Computed values

1T-PtS2, free holes
functional: HSE06 + spin-orbit coupling
maximum S²σ/τ at room temperature: 15 ×10¹⁰ W/(m K² s)
maximum S²σ/τ at 600 K: 38 ×10¹⁰ W/(m K² s)
maximum S²σ/τ at 900 K: 66 ×10¹⁰ W/(m K² s)

monoclinic ZnSiAsP in No. 9, free holes
functional: HSE06 + spin-orbit coupling
maximum PF/τ at room temperature with a Seebeck coefficient of at least 100 μV/K in magnitude: 8.8 ×10¹⁰ W/(m K² s)
maximum PF/τ at 600 K with a Seebeck coefficient of at least 100 μV/K in magnitude: 40 ×10¹⁰ W/(m K² s)

cubic Rb2Se, free holes
functional: HSE06 + spin-orbit coupling
remark: The holes are so heavy that they may hop rather than move in bands, which the calculation assumes
maximum S²σ/τ at room temperature: 12 ×10¹⁰ W/(m K² s)
maximum S²σ/τ at 600 K: 15 ×10¹⁰ W/(m K² s)
maximum S²σ/τ at 900 K: 15 ×10¹⁰ W/(m K² s)

hexagonal ZrBaSi3O9 in No. 188, free holes
functional: HSE06 + spin-orbit coupling
maximum S²σ/τ at room temperature: 12 ×10¹⁰ W/(m K² s)
maximum S²σ/τ at 600 K: 24 ×10¹⁰ W/(m K² s)
maximum S²σ/τ at 900 K: 28 ×10¹⁰ W/(m K² s)

monoclinic ZnMg2Te3 in No. 9, free carriers (electrons)
functional: HSE06 + spin-orbit coupling
maximum PF/τ at room temperature with a Seebeck coefficient of at least 100 μV/K in magnitude: 1.7 ×10¹⁰ W/(m K² s)

ScInO3 in R-3, electrons
functional: r2SCAN + spin-orbit coupling
maximum S²σ/τ at room temperature: 2.8 ×10¹⁰ W/(m K² s)
maximum S²σ/τ at 600 K: 7.4 ×10¹⁰ W/(m K² s)
maximum S²σ/τ at 900 K: 13 ×10¹⁰ W/(m K² s)

orthorhombic CdKCl3 in No. 62, free carriers (electrons)
functional: r2SCAN + spin-orbit coupling
maximum S²σ/τ at room temperature: 2.7 ×10¹⁰ W/(m K² s)
maximum S²σ/τ at 600 K: 7.4 ×10¹⁰ W/(m K² s)
maximum S²σ/τ at 900 K: 12 ×10¹⁰ W/(m K² s)

monoclinic Al2Ca3As4 in No. 15, free holes
functional: HSE06 + spin-orbit coupling
maximum S²σ/τ at room temperature: 2.8 ×10¹⁰ W/(m K² s)
maximum S²σ/τ at 600 K: 7.4 ×10¹⁰ W/(m K² s)
maximum S²σ/τ at 900 K: 13 ×10¹⁰ W/(m K² s)

monoclinic Al2Cu2Te3S in No. 5, free carriers (electrons)
functional: HSE06 + spin-orbit coupling
maximum PF/τ at room temperature with a Seebeck coefficient of at least 100 μV/K in magnitude: 1.9 ×10¹⁰ W/(m K² s)
maximum PF/τ at 600 K with a Seebeck coefficient of at least 100 μV/K in magnitude: 27 ×10¹⁰ W/(m K² s)

rhombohedral Au3AsS3 in No. 161, free carriers (electrons)
functional: HSE06 + spin-orbit coupling
maximum S²σ/τ at room temperature: 16 ×10¹⁰ W/(m K² s)
maximum S²σ/τ at 600 K: 34 ×10¹⁰ W/(m K² s)
maximum S²σ/τ at 900 K: 44 ×10¹⁰ W/(m K² s)

monoclinic Ga4BaO7 in No. 15, free carriers (electrons)
functional: HSE06 + spin-orbit coupling
maximum S²σ/τ at room temperature: 2.6 ×10¹⁰ W/(m K² s)
maximum S²σ/τ at 600 K: 7.1 ×10¹⁰ W/(m K² s)
maximum S²σ/τ at 900 K: 13 ×10¹⁰ W/(m K² s)

tetragonal TiGaSbO6 in No. 102, free holes
functional: r2SCAN + spin-orbit coupling
maximum S²σ/τ at room temperature: 5.1 ×10¹⁰ W/(m K² s)
maximum S²σ/τ at 600 K: 13 ×10¹⁰ W/(m K² s)
maximum S²σ/τ at 900 K: 22 ×10¹⁰ W/(m K² s)